Compound  Symmetry  Method  Result
MgV2S6  C2/m  DFT (r2SCAN)  volume of the conventional unit cell (Z = 2) 415.1 Å³
zinc-blende MgS  -  OFR2  volume of the conventional unit cell 178.0 Å³; number of formula units Z 4
LiNaCl2  I-42d  SevenNet-l3i5+D3(BJ) (machine-learned potential)  volume of the conventional unit cell 381.6 Å³; number of formula units Z 4
Pb2SbNbO6  Amm2  DFT-PBEsol  volume of the conventional unit cell 310.0 Å³; number of formula units Z 2
GdPd  Cmcm  r²SCAN0  volume of the conventional unit cell (Z = 4) 183.8 Å³
Re3Se4Cl  P-1  r²SCAN+rVV10  volume of the conventional unit cell 356.0 Å³; number of formula units Z 2
WN  P6_3/mmc  SevenNet-0 (machine-learned potential)  volume of the conventional unit cell 41.22 Å³; number of atoms in the cell 4
YPdCu2AuPb  Cm  DFT (r2SCAN)  volume of the conventional unit cell (12 atoms) 213.6 Å³